DFT results

DFT (r2SCAN) gives NiPdSi₂ (001) (Pmc2₁, #26) (outermost layer Si, subsurface NiPd) a work function of 4.94 eV.